Simulation summary

Within HSE06+D3, a neutral Be-site vacancy in ordered BeCl1.5I0.5 (Cm, no. 8) (36-atom cell) is found to have a maximum atomic displacement in the host lattice of 0.940 Å. Neutral Li at an interstitial site in ordered Si3.5Ge1.5C2 (P1, no. 1) (28-atom cell) was studied in r2SCAN meta-GGA, where its maximum atomic displacement in the host lattice equals 0.168 Å.